DFT results

1. Y2Pt2In in P4/mbm: DFT (r2SCAN) energy below which phonons contribute half of the electrical resistivity at 77 K 8.4 meV
2. Sc4As3Se in Cmmm: DFT (r2SCAN) energy below which phonons contribute half of the electrical resistivity at 77 K 23 meV
3. rock-salt HfC: PBEsol+SOC energy below which phonons contribute half of the electrical resistivity at 77 K 17 meV
4. Pt2CuIn in P4/mmm: DFT (r2SCAN) energy below which phonons contribute half of the electrical resistivity at 77 K 10 meV
5. α-WB: PBEsol+SOC energy below which phonons contribute half of the electrical resistivity at 77 K 17 meV
6. Sc2Rh5ZnB2 in P4/mbm: DFT (r2SCAN) energy below which phonons contribute half of the electrical resistivity at 77 K 14 meV
7. BaRhPdSn2 in P4/nmm: DFT (r2SCAN) energy below which phonons contribute half of the electrical resistivity at 77 K 8.6 meV
8. Ta2MoRh in Fm-3m: DFT (r2SCAN) energy below which phonons contribute half of the electrical resistivity at 77 K 13 meV
9. LaB6 in Pm-3m: DFT (r2SCAN) energy below which phonons contribute half of the electrical resistivity at 77 K 13 meV
10. Pr3Cu4Sn4 in Immm: DFT (r2SCAN) energy below which phonons contribute half of the electrical resistivity at 77 K 11 meV